DFT results

We ran DFT (PBEsol) on Ba6MgCu (I4/mmm) (remark: without LO-TO splitting) and found that its maximum zone-center phonon frequency (no LO-TO splitting) is 177 cm^-1.